formula	space group	functional	remark	result
KLa2VO5	I4/mcm	PBE	-	largest atomic magnetic moment 1.15 μB; saturation magnetisation μ_0M_s 0.00 T; ferromagnetic stabilization energy relative to the lowest competing magnetic order -7 meV per magnetic atom
CsTlSn	P-43m	r2SCAN	the magnetic order is undecided	largest atomic magnetic moment 0.16 μB; saturation magnetisation μ_0M_s 0.04 T; absolute spin polarisation at the Fermi level 100 %; ferromagnetic stabilization energy relative to the lowest competing magnetic order 3.9 meV per magnetic atom